Simulation summary

| formula | symmetry | method | result |
|---|---|---|---|
| C7H7CuNO6 | C2/c | r2SCAN+rVV10 | volume of the conventional unit cell (Z = 4) 783.2 Å³ |
| RhGa3 | P42/mnm | PBE0 | volume of the conventional unit cell (Z = 4) 275.4 Å³ |
| Co2NiSi6 | I4/mmm, No. 139 | PBEsol | volume of the conventional unit cell (18 atoms) 226.7 Å³; volume per atom 12.59 Å³ |
| orthorhombic nickel germanide | - | MACE-MPA-0 (machine-learned potential) | volume of the conventional unit cell 109.7 Å³; number of formula units Z 4 |
| Ni5Ta | F-43m, No. 216 | r2SCAN | volume of the conventional unit cell 277.0 Å³; number of atoms in the cell 24 |
| NiGe2S2 | P21/c | r2SCAN | volume of the conventional unit cell 170.6 Å³; number of formula units Z 2; volume per atom 17.06 Å³ |
| GeMnNa2S4 | I-4, No. 82 | r2SCAN | volume of the conventional unit cell 376.9 Å³; number of formula units Z 2; volume per atom 23.55 Å³ |
| Ge2SiTa | R3m, No. 160 | PBEsol | volume of the conventional unit cell (hexagonal axes, Z = 3) 270.7 Å³ |